First-principles data

Q: What does DFT-LDA give for CaMgTl2Br3Cl3 in P1, No. 1 (remark: doubtful: the cells may differ in a second way, such as a distortion that only some of them made, so their differences needn't come from the stated change)?
A: The unit-cell volume (Z = 1) is 266.6 Å³ and the volume per atom is 26.66 Å³.

Task: estimate the DFT-LDA result for TiTe2 (titanium ditelluride) in P6_3mc, No. 186.
Answer: unit cell volume 149.2 Å³ and number of atoms in the cell 6

Task: estimate the DFT (PBEsol) result for Sc3Ru2Zn4 in C2/m, No. 12.
Answer: volume of the conventional unit cell 292.7 Å³ and number of atoms in the cell 18

Task: estimate the DFT (r2SCAN) result for La8GeP5 in I-4, No. 82.
Answer: unit cell volume 750.1 Å³ and number of formula units Z 2

Q: What does DFT-LDA give for Ba2CoN2 in I4/mmm, No. 139?
A: The unit cell volume (Z = 2) is 198.1 Å³.

Task: estimate the DFT (r2SCAN) result for Mg3Sc4Al in P4/mmm.
Answer: unit cell volume 177.3 Å³, number of atoms in the cell 8 and volume per atom 22.17 Å³

Q: What does hybrid DFT (HSE06) give for ZnCdOS in Cc, No. 9?
A: The unit cell volume is 282.6 Å³ and the number of formula units Z is 4.

Task: estimate the DFT (r2SCAN) result for Y3Te2Se in P-3m1, No. 164.
Answer: conventional cell volume 164.8 Å³, number of atoms in the cell 6 and volume per atom 27.47 Å³

Q: What does DFT (r2SCAN) give for Zn2Sc3In5Sn2O18 in P-1?
A: The conventional cell volume (Z = 2) is 751.2 Å³.

Task: estimate the DFT (r2SCAN) result for Mn2SnBi in P-6m2, No. 187.
Answer: unit cell volume 90.20 Å³ and number of atoms in the cell 4

Task: estimate the rev-vdW-DF2 result for AsSI (arsenic sulfoiodide) in P3m1, No. 156.
Answer: unit cell volume 80.21 Å³ and number of atoms in the cell 3

Task: estimate the DFT (PBEsol) result for ScCo2Si2 in I4/mmm.
Answer: cell volume (Z = 2) 132.6 Å³ and volume per atom 13.26 Å³

Q: What does MACE-MPA-0 (machine-learned potential) give for L10 PdHg?
A: The unit cell volume is 36.07 Å³, the number of formula units Z is 1 and the volume per atom is 18.04 Å³.

Q: What does DFT (PBEsol) give for NaLiH2 in P4/mmm, No. 123?
A: The unit-cell volume is 44.51 Å³ and the number of formula units Z is 1.

Q: What does DFT (PBEsol) give for BiSbSe3 in Cc, No. 9?
A: The unit cell volume (Z = 4) is 538.6 Å³.

Task: estimate the r²SCAN+D3(BJ) result for HgGaAlTe4 in I-4.
Answer: volume of the unit cell 449.0 Å³ and number of atoms in the cell 14

Q: What does rev-vdW-DF2 give for SO3 (sulfur trioxide) in Cmcm, No. 63?
A: The unit cell volume is 288.2 Å³ and the number of atoms in the cell is 16.

Task: estimate the DFT (PBE) result for ZnCdCo4O8 in F-43m.
Answer: unit-cell volume 573.8 Å³ and number of formula units Z 4

Q: What does DFT (PBE) give for ZnO (zinc oxide) in P6_3mc, No. 186?
A: The unit-cell volume is 198.4 Å³ and the number of formula units Z is 8.

Q: What does DFT (r2SCAN) give for Zr3TiFe8 in R3m, No. 160?
A: The unit cell volume (hexagonal axes, 36 atoms) is 522.7 Å³.

Task: estimate the DFT (PBEsol) result for CaMgAuIn in Cmc2_1, No. 36.
Answer: volume of the unit cell (Z = 4) 366.8 Å³

Q: What does DFT (PBEsol) give for Ag3Br2I in I4/mmm?
A: The unit cell volume is 290.8 Å³ and the number of atoms in the cell is 12.

Q: What does hybrid DFT (HSE06) give for Pb3Zn3S4Te2 in P3m1, No. 156?
A: The unit-cell volume (12 atoms) is 350.4 Å³ and the volume per atom is 29.20 Å³.

Task: estimate the vdW-DF result for Ag3NbS4 in P-43m.
Answer: unit-cell volume 232.5 Å³ and number of formula units Z 1

Task: estimate the r²SCAN+U result for Sr2Co(OH)6 in P2_1/c, No. 14.
Answer: volume of the conventional unit cell (30 atoms) 285.9 Å³

Task: estimate the DFT (PBEsol) result for Nb2W5 in R-3m.
Answer: unit cell volume (hexagonal axes) 339.0 Å³, number of atoms in the cell 21 and volume per atom 16.14 Å³

Q: What does HSE06+D3 give for CeSn3 in Pm-3m, No. 221?
A: The unit cell volume is 100.4 Å³ and the number of formula units Z is 1.

Task: estimate the PET-MAD-S 1.6 (machine-learned potential) result for Pb4HgS5 in R-3m.
Answer: unit-cell volume (hexagonal axes) 767.4 Å³ and number of atoms in the cell 30

Q: What does DFT (PBEsol) give for Mg5ZnS2Te4 in P3m1, No. 156?
A: The unit cell volume (12 atoms) is 343.3 Å³.

Task: estimate the DFT (r2SCAN) result for TaMo3 in Fm-3m, No. 225.
Answer: unit cell volume (Z = 4) 258.8 Å³ and volume per atom 16.17 Å³

Q: What does MACE-MPA-0 (machine-learned potential) give for LaTe in P63/mmc?
A: The unit cell volume (Z = 2) is 138.5 Å³ and the volume per atom is 34.63 Å³.

Task: estimate the vdW-DF2 result for CsGdCdSe3 in Cmcm.
Answer: unit cell volume 841.4 Å³ and number of formula units Z 4